Computed values

DFT (r2SCAN) predicts that Sc2RuGa (Fm-3m) has a unit cell volume (16 atoms) of 277.8 Å³. r2SCAN+D3(BJ)-ATM gives TiSiN2O (P2_1) a unit cell volume of 139.0 Å³ and a number of formula units Z of 2. MACE-MPA-0 (machine-learned potential) predicts that La2CdZnSbPO2 (I2_12_12_1) has a unit cell volume (Z = 4) of 664.7 Å³. r2SCAN+rVV10 gives Pd2ZrO6 (P-31m) a unit cell volume of 100.9 Å³, a number of atoms in the cell of 9 and a volume per atom of 11.21 Å³. revPBE+D3(BJ) gives beta-Sn a unit cell volume (4 atoms) of 106.9 Å³ and a volume per atom of 26.73 Å³. r2SCAN+rVV10 gives Ba2H2ICl (P4mm) a unit cell volume of 159.4 Å³ and a number of formula units Z of 1. DFT (PBEsol) predicts that AuCu3-type YSn3 has a unit cell volume (Z = 1) of 100.4 Å³ and a volume per atom of 25.11 Å³. MACE-MPA-0 (machine-learned potential) predicts that V4Mo5 (C2/m) has a unit cell volume of 265.6 Å³ and a number of atoms in the cell of 18. rigid-ion Morse (force field) gives Ba4TiSnO8 (C2/m) a unit cell volume (28 atoms) of 443.2 Å³ and a volume per atom of 15.83 Å³. DFT (PBEsol) gives Sr3Au4Cu2 (C2/m) a unit cell volume of 424.1 Å³, a number of formula units Z of 2 and a volume per atom of 23.56 Å³. r2SCAN+U+rVV10 predicts that NaMn2O3(OH) (P2_1/m) has a unit cell volume (16 atoms) of 158.4 Å³. rev-vdW-DF2 predicts that GaB5N6 (P-62m) has a unit cell volume of 115.7 Å³ and a number of atoms in the cell of 12. DFT (r2SCAN) predicts that PaN (Fm-3m) has a unit cell volume (8 atoms) of 121.0 Å³ and a volume per atom of 15.12 Å³. SevenNet-l3i5 (machine-learned potential) predicts that ZrMoO5 (I4mm) has a unit cell volume (14 atoms) of 283.4 Å³ and a volume per atom of 20.24 Å³. PET-MAD-S 1.6 (machine-learned potential) gives MgPt2AlGa (Fmm2) a unit cell volume (80 atoms) of 1339 Å³. MACE-MPA-0 (machine-learned potential) gives Mg6AuZn (I4/mmm) a unit cell volume of 325.8 Å³, a number of formula units Z of 2 and a volume per atom of 20.37 Å³.